Simulation summary

Task: estimate the HSE06 result for the (100) surface of LaIrPdGa2 (P4/nmm) (4.3 Å film).
Answer: computed energy band gap 0.00 eV

Task: estimate the HSE06 result for MgGe4V8O16F8 (P1, No. 1).
Answer: computed energy band gap 1.61 eV

Task: estimate the HSE06 result for Li4Tm3YSe8 (R-3m, No. 166) (remark: 4f levels left out).
Answer: computed energy band gap 2.44 eV

Q: What does HSE06 give for MoAu6Al (P4/mmm) (remark: not the ground state)?
A: The computed energy band gap is 0.00 eV.